DFT results

When Y2Sc2ZrP3 (P21/c) is calculated with DFT (r2SCAN), the unit cell volume is 646.1 Å³, the number of atoms in the cell is 32 and the volume per atom is 20.19 Å³.
When orthorhombic TaNbAu8 (Cmmm) is calculated with DFT-PBEsol (remark: doubtful: it relaxed to a cell whose proportions differ from the given one's by over 8%), the unit cell volume is 340.4 Å³ and the number of formula units Z is 2.